compound, symmetry, method, remark, magnetic moment [μB per formula unit]
monoclinic Li2Ni3Si3O10, C2/c, r2SCAN+U, the magnetic order is undecided, 2.00
orthorhombic iron sesquioxide, I212121, HSE06, -, 2.5
orthorhombic sodium metasilicate, Cmc21, r2SCAN+rVV10, -, 0.00
PtHg2, P4/mmm, PBE, -, 0.00
monoclinic Na2BiSbS4, P21/m, r2SCAN, -, 0.00
cubic PbPtSe, P213, r2SCAN, -, 0.00
monoclinic AgSnMnTe3, P21/m, HSE06, -, 4.03
hexagonal Ca5Ir3O12, P-62m, r2SCAN, the magnetic order is undecided, 1.66
triclinic PdTe15O31, P1, HSE06+D3, -, 0.00
tetragonal LuScCuZn, P4/nmm, PBEsol, -, 0.00
orthorhombic Hg2NiF4, Imma, r2SCAN, another spin order may be lower, 1.99
hexagonal Ni3Fe, P63/mmc, r2SCAN, -, 5.26
monoclinic VAlO3, P21/m, r2SCAN, not the ground state, 2.0
hexagonal Nb3V2Si3, P63/mcm, r2SCAN, -, 0.00
rhombohedral RbAgCd4As2, R-3m, r2SCAN, -, 0.00
monoclinic Ag8Zn2Ga, C2/m, r2SCAN, -, 0.00